Calculated properties

NbPdTe2 in P21/c
functional: rVV10
volume of the conventional unit cell: 405.9 Å³
number of atoms in the cell: 16